[r2SCAN] AlBe2AgO4 [P-3m1, no. 164]: cell volume (Z = 1) = 70.88 Å³
[PET-OMat-S (machine-learned potential)] NiCo3Ru [R3m, no. 160]: cell volume (hexagonal axes, Z = 3) = 174.3 Å³
[PBEsol] Al2GeO5 [Cmcm]: cell volume (Z = 4) = 318.8 Å³
[MS0] Zr2Sn [I4/mcm]: cell volume (12 atoms) = 271.7 Å³
[r2SCAN+rVV10] MgCa2TeSe2 [Immm, no. 71]: cell volume = 310.2 Å³, number of formula units Z = 2, volume per atom = 25.85 Å³
[PET-OMat-S (machine-learned potential)] In4Co2Y3 [P-6, no. 174]: cell volume = 196.8 Å³, number of atoms in the cell = 9
[MACE-MPA-0 (machine-learned potential)] Mn2SrP2 [Fmmm, no. 69]: cell volume (20 atoms) = 345.6 Å³, volume per atom = 17.28 Å³
[PBEsol] Hg3PI3 [Pm, no. 6]: cell volume (Z = 1) = 246.6 Å³, volume per atom = 35.23 Å³